First-principles data

formula & space group & method & remark & result \\
\hline
La2LuAl3 & P6_3/mmc & DFT-r2SCAN & - & volume of the unit cell (Z = 2) 304.1 Å³; volume per atom 25.34 Å³ \\
Zr2WSe7 & P2_1/m & r²SCAN+rVV10 & - & volume of the unit cell (Z = 8) 1962 Å³ \\
V2CAs2 & R-3m & r²SCAN+D3(BJ) & - & volume of the unit cell (hexagonal axes) 218.6 Å³; number of atoms in the cell 15; volume per atom 14.57 Å³ \\
hexagonal ErH3 & - & DFT-r2SCAN & - & volume of the unit cell (Z = 6) 217.7 Å³ \\
SnI3 & R-3 & PET-OMat-S+D3(BJ) (machine-learned potential) & - & volume of the unit cell (hexagonal axes, Z = 6) 1127 Å³ \\
KLiCdO2 & C2/m & BLYP & - & volume of the unit cell 331.0 Å³; number of formula units Z 4 \\
Cu3AgCl4 & I-42m & HISS & - & volume of the unit cell (16 atoms) 346.7 Å³; volume per atom 21.67 Å³ \\
BiVO4 & Cmmm & MACE-MPA-0 (machine-learned potential) & doubtful: it relaxed to a cell whose proportions differ from the given one's by over 8% & volume of the unit cell 154.9 Å³; number of atoms in the cell 12 \\
WNi2Zn & Fm-3m & DFT-r2SCAN & - & volume of the unit cell 198.1 Å³; number of formula units Z 4 \\
Sc6TcO12 & R-3 & DFT-r2SCAN & - & volume of the unit cell (hexagonal axes) 641.8 Å³; number of atoms in the cell 57 \\
CsCl-type TiCo & - & DFT-PBE & doubtful & volume of the unit cell (Z = 1) 26.17 Å³ \\
Cs2MoBr5 & P4/mmm & DFT-r2SCAN & not the ground state & volume of the unit cell 319.6 Å³; number of formula units Z 1 \\
HfSnPtSe6 & P3m1 & SevenNet-0+D3(BJ) (machine-learned potential) & - & volume of the unit cell (Z = 1) 211.1 Å³; volume per atom 23.45 Å³ \\
KBaSeCl & P4/mmm & DFT (LDA) & - & volume of the unit cell 127.2 Å³; number of atoms in the cell 4 \\
In4Al4P6SbAs & Cm & PET-MAD-S 1.6 (machine-learned potential) & - & volume of the unit cell 777.8 Å³; number of formula units Z 2 \\
TaV2N3 & P-3m1 & SevenNet-l3i5 (machine-learned potential) & - & volume of the unit cell 56.47 Å³; number of atoms in the cell 6; volume per atom 9.412 Å³ \\